DFT results

Mg₂CrV₃O₈ (No. 148); r²SCAN+U; Curie point temperature: 77 K; mean-field transition temperature T_MF: 143 K; Curie–Weiss temperature: -102 K; magnon bandwidth W: 37 meV; D_sw: 86 meV Å²; exchange stiffness A: 0.70 pJ/m
TiV₂W (No. 225); r2SCAN; Curie point temperature: 314 K; mean-field transition temperature T_MF: 356 K; Curie–Weiss temperature: 356 K; magnon bandwidth W: 282 meV
BaMnV₂O₈ (No. 147); r²SCAN+U; Curie point temperature: 11 K; mean-field transition temperature T_MF: 21 K; Curie–Weiss temperature: 21 K; magnon bandwidth W: 5.4 meV; D_sw: 5.7 meV Å²; exchange stiffness A: 0.04 pJ/m
CoSiF₆·6H₂O (No. 2); r²SCAN+U+rVV10; Curie point temperature: 0.15 K; mean-field transition temperature T_MF: 0.22 K; Curie–Weiss temperature: 0.22 K; magnon bandwidth W: 0.076 meV; D_sw: 0.21 meV Å²; exchange stiffness A: 0.00 pJ/m; vs measured: CoSiF6(H2O)6 (low-temperature modification): Curie-Weiss temperature = -0.19 K (along c, fit 1.3-4.2 K, along hexagonal axis of room-temperature form, magnetic susceptibility)
Ba₂InRhO₆ (No. 225); r2SCAN; Curie point temperature: 200 K; mean-field transition temperature T_MF: 258 K; Curie–Weiss temperature: 258 K; magnon bandwidth W: 95 meV
Ni₂Ir (No. 63); r2SCAN; Curie point temperature: 461 K; mean-field transition temperature T_MF: 620 K; Curie–Weiss temperature: 617 K; magnon bandwidth W: 699 meV
V5WRu4 (P4/mmm); r2SCAN; Curie point temperature: 303 K; mean-field transition temperature T_MF: 380 K; Curie–Weiss temperature: 379 K; magnon bandwidth W: 512 meV
YVSbO₆ (No. 9); r²SCAN+U; Curie point temperature: 10 K; mean-field transition temperature T_MF: 15 K; Curie–Weiss temperature: 15 K; magnon bandwidth W: 14 meV; D_sw: 30 meV Å²; exchange stiffness A: 0.11 pJ/m
CaVF₆ (No. 2); r²SCAN+U; Curie point temperature: 0.66 K; mean-field transition temperature T_MF: 0.87 K; Curie–Weiss temperature: 0.87 K; magnon bandwidth W: 0.72 meV; D_sw: 2.1 meV Å²; exchange stiffness A: 0.01 pJ/m
CsCoRu₂O₈ (No. 148); r2SCAN; Curie point temperature: 408 K; mean-field transition temperature T_MF: 765 K; Curie–Weiss temperature: 765 K; magnon bandwidth W: 239 meV
MgMn₂Si₄O₁₂ (No. 5); r²SCAN+U; Curie point temperature: 12 K; mean-field transition temperature T_MF: 20 K; Curie–Weiss temperature: 2.6 K; magnon bandwidth W: 5.0 meV
KCr₅Se₈ (No. 12); r2SCAN; Curie point temperature: 153 K; mean-field transition temperature T_MF: 267 K; Curie–Weiss temperature: 245 K; magnon bandwidth W: 75 meV
Na₃MoF₆ (No. 14); r²SCAN+U; Curie point temperature: 0.69 K; mean-field transition temperature T_MF: 0.88 K; Curie–Weiss temperature: 0.88 K; magnon bandwidth W: 0.22 meV; D_sw: 0.80 meV Å²; exchange stiffness A: 0.01 pJ/m
CaVSi₂O₇ (No. 5); r²SCAN+U; Curie point temperature: 11 K; mean-field transition temperature T_MF: 16 K; Curie–Weiss temperature: 16 K; magnon bandwidth W: 15 meV; D_sw: 35 meV Å²; exchange stiffness A: 0.11 pJ/m
Cs3AgMn2Br9 (P-3m1); r2SCAN; Curie point temperature: 316 K; mean-field transition temperature T_MF: 403 K; Curie–Weiss temperature: 403 K; magnon bandwidth W: 68 meV
MgV₃(SO₄)₆ (No. 1); r²SCAN+U; Curie point temperature: 31 K; mean-field transition temperature T_MF: 55 K; Curie–Weiss temperature: 40 K; magnon bandwidth W: 46 meV; D_sw: 53 meV Å²; exchange stiffness A: 0.24 pJ/m
BaNbV2O8 (C2/m); r2SCAN; Curie point temperature: 94 K; mean-field transition temperature T_MF: 321 K; Curie–Weiss temperature: 318 K; magnon bandwidth W: 921 meV
RbMgMoF6 (Imma); r²SCAN+U; Curie point temperature: 0.52 K; mean-field transition temperature T_MF: 1.3 K; Curie–Weiss temperature: 1.3 K; magnon bandwidth W: 0.43 meV; D_sw: 0.39 meV Å²; exchange stiffness A: 0.00 pJ/m
Ni₅GaSe₈ (No. 216); r2SCAN; Curie point temperature: 382 K; mean-field transition temperature T_MF: 502 K; magnon bandwidth W: 379 meV
Y4CoBi (C2/c); r2SCAN; Curie point temperature: 290 K; mean-field transition temperature T_MF: 432 K; Curie–Weiss temperature: 432 K; magnon bandwidth W: 255 meV
CoMoF₆ (No. 148); r²SCAN+U; Curie point temperature: 61 K; mean-field transition temperature T_MF: 84 K; Curie–Weiss temperature: -78 K; magnon bandwidth W: 22 meV; D_sw: 202 meV Å²; exchange stiffness A: 0.76 pJ/m
Rh3Pt5 (P4/mmm); r2SCAN; Curie point temperature: 424 K; mean-field transition temperature T_MF: 726 K; Curie–Weiss temperature: 493 K; magnon bandwidth W: 856 meV